With LDA+SOC, we obtain for MgTi2Pd3 in P4/mmm (on the lattice of MgSc2Pd3) a mean density of states in a window of roughly ±0.2 eV centred on E$_F$ of 1.322 states/eV per atom and a maximum local spin moment of 0.011 μ_B.
Calculations on Ag in Fm$\bar{3}$m with DFT-PBEsol yield a mean density of states in a window of roughly ±0.2 eV centred on E$_F$ of 0.262 states/eV per atom and a mean magnitude of the group velocity on the Fermi surface of 14.21 10⁵ m/s.
Calculations on WTi$_2$P$_2$ in P4/mbm (in the unit cell of Ti$_2$WB$_2$) with WC yield a mean density of states in a window of roughly ±0.2 eV centred on E$_F$ of 0.537 states/eV per atom.
With DFT-HSE06, we obtain for Cr$_3$MoNbC$_2$ in Cm (-2% [001] uniaxial strain) (remark: doubtful: the average over energy may be far from the value at the Fermi level itself, and can even change the other way) a mean density of states in a window of roughly ±0.2 eV centred on E$_F$ of 0.396 states/eV per atom.